ClCrO, atomically thin sheet, uniaxial strain εyy = +1%, y in-plane and ⊥ shortest lattice vector / HSE06 / ionization potential (IP) 7.73 eV
GaInO4Zn in P2/m, complex formed by substitutional F on the O site and substitutional W on the In site, ordered arrangement of the alloy atoms / PBE0 (remark: at or just beyond a band edge in HSE06) / E(2+/+) - E_VBM 3.56 eV / E_CBM - E(2+/+) 0.12 eV
Cr5FeV6 in Immm / r²SCAN with spin–orbit coupling / magnetic anisotropy constant K 0.023 MJ/m³ / E_MCA 0.0019 meV per magnetic atom / anisotropy field Ba 0.28 T / magnetic hardness parameter 0.82 / theoretical maximum energy product 9 kJ/m³ / spin magnetization 0.21 T
InLu2S in R-3m / HSE06 / theoretical band gap Eg 0.00 eV
Au(110)–single-layer HfS2 interface / r²SCAN+rVV10 with HSE06 band edges (remark: this method failed a lab check: a barrier's change between two contacts, against spectra) / φBn 0.285 eV / φBp 1.768 eV
GeInO3 in P-31m / r²SCAN / in-plane (ab) electron effective mass 0.31 m_0 / me*[001] 0.20 m_0
(1 0 0)-oriented MoNZr surface in P4/nmm, 6.4 Å thick layer / GGA-PBEsol / work function Φ 3.39 eV
3R-MoS2, [11-20]–[0001] shear strain: +6.75% / HSE06+D3 / theoretical band gap Eg 1.56 eV
orthoferrite FeO3Tb / PBEsol+U / highest longitudinal-optic (LO) polar mode frequency 618 cm⁻¹
BeTe4Zn3 in I-42m, carriers: both / a model fitted to full electron-phonon transport (PBEsol, on bands fitted to HSE06's, with spin-orbit coupling) / maximum n-type power factor (direction-averaged, from a model fitted to full matrix elements) 19 μW/(cm K²) / optimal orientation-averaged p-type S²σ from a model fitted to full e-ph matrix elements 14 μW/(cm K²)
CsNiO2 in C2/m / HSE06 / maximum absolute site-projected moment within Ni spheres 0.81 μB
Ag2Sn2Y in I4/mmm / r²SCAN / volume-specific absorption cross-section σ_abs/V of a small sphere in H₂O (400–700 nm) 17 μm²/μm³ / volume-specific absorption cross-section σ_abs/V of a small sphere in H₂O (700–1350 nm) 6.0 μm²/μm³
O4RhSb in I41md / r²SCAN / max. EO coefficient rij 5.28 pm/V / maximum electro-optic figure of merit n³r 106 pm/V / highest n³r normalized by the relative permittivity in the field direction 9.74 pm/V
CaBiSbB2O7 in R3 / TASK / me* 0.62 m_0
Sc2ZnZr in P4mm / GGA-PBEsol / bulk modulus B 73 GPa
GeSiSr2 in P21/m / r²SCAN / formation energy -0.63 eV atom⁻¹
Ba2ZnAlF9 in Pnma / r²SCAN with spin–orbit coupling / spin splitting of the valence band 0.00 meV / k-linear spin-splitting coefficient of the valence band 0.00 eV Å / spin-splitting energy ΔE (CB) 0.00 meV / CB spin-splitting coefficient α 0.00 eV Å
BRu3Zr in Pm-3m / r²SCAN / lightness (L*) 73 / CIE a* 3 / b* coordinate in CIELAB colour space -11 / chroma C* 11
AgCl6Pu in R-3 / HSE06 / theoretical minimum direct energy gap 1.12 eV
CaMgS2 in R-3m, start: r²SCAN / G₀W₀@r²SCAN / lowest direct Eg^QP (G0W0 from r2SCAN) 5.62 eV / energy difference between the lowest direct and fundamental quasiparticle gaps (G₀W₀, r²SCAN starting point) 0.85 eV
TaSi2 on InAlP2(001) / r²SCAN / γ_int 1.34 J/m²
Al2Fe3Si3 in P-1 / r²SCAN / ΔE_hull 0.0 meV atom⁻¹ / cohesive energy 4.69 eV atom⁻¹ / ρ 5.31 g/cm^3
BiRbSn in C2221 / DD-r²SCANH with spin-orbit coupling / theoretical band gap Eg 1.20 eV
AlAs3Ba3 in Pnma / r²SCAN+rVV10 shifted to the HSE06 gap / theoretical optical absorption onset relative to Eg 0.33 eV / direct absorption edge (α = 10 μm⁻¹) 2.27 eV / 589 nm absorption coefficient due to k-conserving transitions 5.6 per μm / ideal PCE at 0.5 μm absorber thickness (direct transitions only) 22.4 %
NiPbSc in P-62m / r²SCAN / volume-specific absorption cross-section σ_abs/V of a small sphere in H₂O (400–700 nm) 11 μm²/μm³ / volume-specific absorption cross-section σ_abs/V of a small sphere in H₂O (700–1350 nm) 3.6 μm²/μm³
C2Zr3 in R-3c / HSE06 / formation energy -0.75 eV atom⁻¹
orthorhombic BeSiN2(100) with a monoclinic NbSb2(20-1) overlayer / r²SCAN+rVV10 (remark: this method failed a lab check: work of separation) / separation work 1.52 J/m²
Sr2AgZn in Amm2 / r²SCAN / shear modulus μ 11.5 GPa / elastic modulus (E) 30.4 GPa / Poisson's ratio (μ) 0.32 / ρ 4.58 g/cm^3 / B 27.4 GPa / universal elastic anisotropy index 0.48
PdGeS in Pca21, at 300 K / r²SCAN / phonon frequency at 50% of cumulative κ_lat (grain size 100 nm) 81 cm⁻¹ / phonon frequency at 90% of cumulative κ_lat (grain size 100 nm) 135 cm⁻¹
I4/mmm In(101) on I-42d AgInSe2(110) / r²SCAN+rVV10 / minimum atom–atom distance between film and substrate 2.70 Å / interfacial dipole -0.950 eV
Co6Ga3GeMn6 in R-3m / r²SCAN / shear modulus μ 71 GPa / elastic modulus (E) 184 GPa
C4H6BF4LiO2 in P212121 / r²SCAN+rVV10 / ΔE_hull 111 meV atom⁻¹ / cohesive energy 4.80 eV atom⁻¹ / ρ 1.74 g/cm^3